DFT (PBE) run on HfTa2TiO8 (Cmm2, orthorhombic) finished: unit cell volume = 288.6 Å³, number of formula units Z = 2
r2SCAN meta-GGA run on V3Al (P4/mmm, tetragonal) finished: unit-cell volume = 55.09 Å³, number of atoms in the cell = 4
HSE06 hybrid DFT run on CaMoS4 (I4_1/a, tetragonal) finished: unit cell volume = 584.7 Å³, number of formula units Z = 4
DFT (PBEsol) run on GaAl4P2Sb3 (Cm) finished: cell volume V = 503.4 Å³, number of atoms in the cell = 20
PET-OMAD-S (machine-learned potential) run on Zr3Hf2TiGe2P (Amm2) finished: volume of the conventional unit cell = 327.9 Å³, number of formula units Z = 2
r²SCAN+U run on Na2Ni7O14 (P-1, triclinic) finished: cell volume V (Z = 1) = 267.3 Å³
r²SCAN+SOC run on Nb2Mo2CN3 (P3m1) finished: unit-cell volume (Z = 1) = 84.01 Å³
r²SCAN+rVV10 run on Ag3PTe4 (Pmn21) finished: cell volume (Z = 2) = 475.2 Å³
MACE-MPA-0 (machine-learned potential) run on CdGe2SiS5 (Cm, monoclinic) finished: conventional cell volume (18 atoms) = 394.3 Å³, volume per atom = 21.91 Å³
PBE+U run on NiFe2IrO6 (P-1, triclinic) finished: unit cell volume = 208.8 Å³, number of formula units Z = 2
r2SCAN meta-GGA run on Hg2GeSiBi4 (I-4, tetragonal) finished: unit-cell volume = 552.4 Å³, number of atoms in the cell = 16, volume per atom = 34.53 Å³
DFT (PBE) run on MgGeN2 (P3m1, trigonal) finished: unit cell volume (Z = 1) = 49.24 Å³
DFT-LDA run on YIr (Pm-3m, cubic) finished: unit cell volume (2 atoms) = 37.86 Å³
SevenNet-0 (machine-learned potential) run on ZrO2 (P4_2/nmc, tetragonal) finished: volume of the unit cell = 70.51 Å³, number of formula units Z = 2
r2SCAN meta-GGA run on LaGaGe (P-3m1, trigonal) finished: conventional cell volume (Z = 2) = 142.4 Å³
WC run on HgCd2S2Te (P3m1, trigonal) finished: volume of the conventional unit cell = 336.9 Å³, number of atoms in the cell = 12